Crystal  Symmetry  System  Theory  Result
tetragonal RhCoPd2As2  No. 115  -  PBEsol  wavenumber of the lowest-lying optical phonon at the Brillouin zone centre (negative if imaginary) 67.80 cm⁻¹
monoclinic TiPdAu6  No. 12  -2% uniaxial strain parallel to [100]  r²SCAN  cell volume per atom 16.9 A^3/atom
MgCu4Al3  P4/mmm  -  r²SCAN  unscreened plasma frequency 6.83 eV; root-mean-square Fermi velocity 10.4 ×10⁵ m/s; interconnect figure of merit ρλ 11.8 ×10⁻¹⁶ Ω m²; min. plasma freq. 6.82 eV; Drude plasma energy (maximum over directions) 6.83 eV; product of resistivity and electron mean free path along the most favourable axis 11.7 ×10⁻¹⁶ Ω m²
rhombohedral SrCaAsI  No. 160  -  r²SCAN+rVV10  average atomic basin volume of strontium from Bader analysis 20.6 Å^3; average atomic basin volume of calcium from Bader analysis 15.3 Å^3; average atomic basin volume of arsenic from Bader analysis 44.7 Å^3; average atomic basin volume of iodine from Bader analysis 50.9 Å^3